DFT results

compound	symmetry	method	result
CsMg₄SnSb₂	P4/mmm	DFT-PBEsol	phonon-limited resistivity at 300 K along the best direction 69.01 μΩ cm; ratio of the highest to the lowest resistivity by direction 2.94; phonon-limited resistivity at 77 K by Ziman's formula 16.24 μΩ cm; rise of the phonon-limited resistivity with temperature at 300 K 0.36 % per K; Drude lifetime of the electrons at 300 K 11.6 fs; plasma energy in PBEsol 2.19 eV
Mg₂Pd	I4/mmm	DFT (r2SCAN)	phonon-limited resistivity at 300 K along the best direction 4.87 μΩ cm; ratio of the highest to the lowest resistivity by direction 1.15; phonon-limited resistivity at 77 K by Ziman's formula in r2SCAN 0.91 μΩ cm; rise of the phonon-limited resistivity with temperature at 300 K in r2SCAN 0.359 % per K; Drude lifetime of the electrons at 300 K in r2SCAN 18.4 fs; plasma energy in r2SCAN 7.23 eV
Ti₂IrB₂	Cmmm	DFT-PBEsol	phonon-limited resistivity at 300 K along the best direction 9.41 μΩ cm; ratio of the highest to the lowest resistivity by direction 4.72; resistivity at 300 K of a square wire 8 nm wide 12.7 μΩ cm
LaCoIn₅	P4/mmm	DFT-PBEsol	phonon-limited resistivity at 300 K along the best direction 12.08 μΩ cm; ratio of the highest to the lowest resistivity by direction 1.66; phonon-limited resistivity at 77 K by Ziman's formula 2.63 μΩ cm; rise of the phonon-limited resistivity with temperature at 300 K 0.35 % per K; Drude lifetime of the electrons at 300 K 19.4 fs; plasma energy in PBEsol 4.25 eV
LiCa₂In	Fm3̄m	DFT-PBEsol	phonon-limited resistivity at 300 K along the best direction 59.00 μΩ cm; ratio of the highest to the lowest resistivity by direction 1.00; resistivity at 300 K of a square wire 8 nm wide 90.0 μΩ cm
MgPd2Zn	P4/mmm	DFT-PBEsol	phonon-limited resistivity at 300 K along the best direction 2.98 μΩ cm; ratio of the highest to the lowest resistivity by direction 1.60; phonon-limited resistivity at 77 K by Ziman's formula 0.71 μΩ cm; rise of the phonon-limited resistivity with temperature at 300 K 0.36 % per K; Drude lifetime of the electrons at 300 K 26.4 fs; plasma energy in PBEsol 6.82 eV
LaPd5	P6/mmm	DFT-PBEsol	phonon-limited resistivity at 300 K along the best direction 34.11 μΩ cm; ratio of the highest to the lowest resistivity by direction 1.23; phonon-limited resistivity at 77 K by Ziman's formula 8.30 μΩ cm; rise of the phonon-limited resistivity with temperature at 300 K 0.34 % per K; Drude lifetime of the electrons at 300 K 7.9 fs; plasma energy in PBEsol 4.00 eV
Sr₂Mg₃Ga₅	C222	DFT (r2SCAN)	phonon-limited resistivity at 300 K along the best direction 17.37 μΩ cm; ratio of the highest to the lowest resistivity by direction 1.27; phonon-limited resistivity at 77 K by Ziman's formula in r2SCAN 3.16 μΩ cm; rise of the phonon-limited resistivity with temperature at 300 K in r2SCAN 0.359 % per K; Drude lifetime of the electrons at 300 K in r2SCAN 17.1 fs; plasma energy in r2SCAN 3.88 eV
TaIr₂Zn	I4/mmm	DFT-PBEsol	phonon-limited resistivity at 300 K along the best direction 4.03 μΩ cm; ratio of the highest to the lowest resistivity by direction 5.93; phonon-limited resistivity at 77 K by Ziman's formula 1.64 μΩ cm; rise of the phonon-limited resistivity with temperature at 300 K 0.352 % per K; Drude lifetime of the electrons at 300 K 17.1 fs; plasma energy in PBEsol 5.63 eV
CaPtGe	P2₁3	DFT-PBEsol	phonon-limited resistivity at 300 K along the best direction 39.44 μΩ cm; ratio of the highest to the lowest resistivity by direction 1.00; phonon-limited resistivity at 77 K by Ziman's formula 8.14 μΩ cm; rise of the phonon-limited resistivity with temperature at 300 K 0.35 % per K; Drude lifetime of the electrons at 300 K 15.8 fs; plasma energy in PBEsol 2.80 eV
Li₄ZnAl₃	P4̄m2	DFT-PBEsol	phonon-limited resistivity at 300 K along the best direction 7.29 μΩ cm; ratio of the highest to the lowest resistivity by direction 1.02; phonon-limited resistivity at 77 K by Ziman's formula 0.70 μΩ cm; rise of the phonon-limited resistivity with temperature at 300 K 0.41 % per K; Drude lifetime of the electrons at 300 K 22.4 fs; plasma energy in PBEsol 5.46 eV
LiSb	P4/mmm	DFT (r2SCAN)	phonon-limited resistivity at 300 K along the best direction 11.80 μΩ cm; ratio of the highest to the lowest resistivity by direction 2.57; phonon-limited resistivity at 77 K by Ziman's formula in r2SCAN 3.16 μΩ cm; rise of the phonon-limited resistivity with temperature at 300 K in r2SCAN 0.34 % per K; Drude lifetime of the electrons at 300 K in r2SCAN 4.5 fs; plasma energy in r2SCAN 8.57 eV